DFT results

[DFT-r2SCAN] H₂O₂Sr in Pnma: heat capacity Cv at 50 K = 14.5 J/(mol K), heat capacity Cv at 100 K = 39.0 J/(mol K), heat capacity Cv at 200 K = 68.5 J/(mol K), heat capacity Cv at 298 K = 83.0 J/(mol K), heat capacity Cv at 600 K = 99.5 J/(mol K), heat capacity Cv at 1000 K = 107.0 J/(mol K); vs experiment: heat capacity 74.9 J/(mol K) (298 K)
[DFT-r2SCAN] Hf4CN3 in Pm-3m: heat capacity Cv at 50 K = 32.0 J/(mol K), heat capacity Cv at 100 K = 75.2 J/(mol K), heat capacity Cv at 200 K = 126.4 J/(mol K), heat capacity Cv at 298 K = 156.8 J/(mol K), heat capacity Cv at 600 K = 186.4 J/(mol K), heat capacity Cv at 1000 K = 194.4 J/(mol K)
[r2SCAN+rVV10] CdMg₂Se₅Zn₂ in Imm2: heat capacity Cv at 50 K = 84 J/(mol K), heat capacity Cv at 100 K = 159 J/(mol K), heat capacity Cv at 200 K = 218 J/(mol K), heat capacity Cv at 298 K = 234 J/(mol K), heat capacity Cv at 600 K = 245 J/(mol K), heat capacity Cv at 1000 K = 248 J/(mol K)
[DFT-r2SCAN] Cu₂HgS₂Se₂Si in Fmm2: heat capacity Cv at 50 K = 67.2 J/(mol K), heat capacity Cv at 100 K = 120.0 J/(mol K), heat capacity Cv at 200 K = 166.4 J/(mol K), heat capacity Cv at 298 K = 182.4 J/(mol K), heat capacity Cv at 600 K = 195.2 J/(mol K), heat capacity Cv at 1000 K = 197.6 J/(mol K)
[r2SCAN+rVV10] BaCa3Te4 in P63/mmc: heat capacity Cv at 50 K = 94.4 J/(mol K), heat capacity Cv at 100 K = 157.6 J/(mol K), heat capacity Cv at 200 K = 187.2 J/(mol K), heat capacity Cv at 298 K = 193.6 J/(mol K), heat capacity Cv at 600 K = 198.4 J/(mol K), heat capacity Cv at 1000 K = 199.2 J/(mol K)
[DFT-r2SCAN] monoclinic MoO₆Y₂: heat capacity Cv at 50 K = 24.3 J/(mol K), heat capacity Cv at 100 K = 72.9 J/(mol K), heat capacity Cv at 200 K = 137.7 J/(mol K), heat capacity Cv at 298 K = 171.0 J/(mol K), heat capacity Cv at 600 K = 207.0 J/(mol K), heat capacity Cv at 1000 K = 217.8 J/(mol K)
[r2SCAN+rVV10] SbSc₃Te₃ in I4₁32: heat capacity Cv at 50 K = 66.5 J/(mol K), heat capacity Cv at 100 K = 124.6 J/(mol K), heat capacity Cv at 200 K = 158.9 J/(mol K), heat capacity Cv at 298 K = 167.3 J/(mol K), heat capacity Cv at 600 K = 172.9 J/(mol K), heat capacity Cv at 1000 K = 173.6 J/(mol K)
[r2SCAN+rVV10] KOTl in C2/m: heat capacity Cv at 50 K = 27.6 J/(mol K), heat capacity Cv at 100 K = 48.0 J/(mol K), heat capacity Cv at 200 K = 64.5 J/(mol K), heat capacity Cv at 298 K = 69.6 J/(mol K), heat capacity Cv at 600 K = 73.5 J/(mol K), heat capacity Cv at 1000 K = 74.4 J/(mol K)
[DFT-r2SCAN] Ca₃O₆RhSc in R-3c: heat capacity Cv at 50 K = 22 J/(mol K), heat capacity Cv at 100 K = 87 J/(mol K), heat capacity Cv at 200 K = 176 J/(mol K), heat capacity Cv at 298 K = 219 J/(mol K), heat capacity Cv at 600 K = 257 J/(mol K), heat capacity Cv at 1000 K = 268 J/(mol K)
[DFT-r2SCAN] N₆Sr₃UZr₂ in C2/m: heat capacity Cv at 50 K = 43 J/(mol K), heat capacity Cv at 100 K = 119 J/(mol K), heat capacity Cv at 200 K = 212 J/(mol K), heat capacity Cv at 298 K = 252 J/(mol K), heat capacity Cv at 600 K = 286 J/(mol K), heat capacity Cv at 1000 K = 294 J/(mol K)
[DFT-r2SCAN] In7GaO12 in C2/c: heat capacity Cv at 50 K = 56 J/(mol K), heat capacity Cv at 100 K = 160 J/(mol K), heat capacity Cv at 200 K = 316 J/(mol K), heat capacity Cv at 298 K = 394 J/(mol K), heat capacity Cv at 600 K = 468 J/(mol K), heat capacity Cv at 1000 K = 488 J/(mol K)
[DFT-r2SCAN] InAl3As4 in P-43m: heat capacity Cv at 50 K = 47.2 J/(mol K), heat capacity Cv at 100 K = 102.4 J/(mol K), heat capacity Cv at 200 K = 160.0 J/(mol K), heat capacity Cv at 298 K = 179.2 J/(mol K), heat capacity Cv at 600 K = 194.4 J/(mol K), heat capacity Cv at 1000 K = 197.6 J/(mol K)
[DFT-r2SCAN] Li₂Nb₂S₃Se in P3m1: heat capacity Cv at 50 K = 20.8 J/(mol K), heat capacity Cv at 100 K = 77.6 J/(mol K), heat capacity Cv at 200 K = 149.6 J/(mol K), heat capacity Cv at 298 K = 174.4 J/(mol K), heat capacity Cv at 600 K = 192.8 J/(mol K), heat capacity Cv at 1000 K = 196.8 J/(mol K)
[DFT-r2SCAN] AgC₂MgO₆ in P-1: heat capacity Cv at 50 K = 23 J/(mol K), heat capacity Cv at 100 K = 68 J/(mol K), heat capacity Cv at 200 K = 124 J/(mol K), heat capacity Cv at 298 K = 155 J/(mol K), heat capacity Cv at 600 K = 206 J/(mol K), heat capacity Cv at 1000 K = 230 J/(mol K)
[DFT-r2SCAN] Hf₄O₂₄P₆Sr in R-3: heat capacity Cv at 50 K = 112 J/(mol K), heat capacity Cv at 100 K = 259 J/(mol K), heat capacity Cv at 200 K = 455 J/(mol K), heat capacity Cv at 298 K = 574 J/(mol K), heat capacity Cv at 600 K = 752 J/(mol K), heat capacity Cv at 1000 K = 822 J/(mol K)
[DFT-r2SCAN] HfNTi₂ in Cmmm: heat capacity Cv at 50 K = 14.0 J/(mol K), heat capacity Cv at 100 K = 38.8 J/(mol K), heat capacity Cv at 200 K = 68.8 J/(mol K), heat capacity Cv at 298 K = 82.0 J/(mol K), heat capacity Cv at 600 K = 94.4 J/(mol K), heat capacity Cv at 1000 K = 98.0 J/(mol K)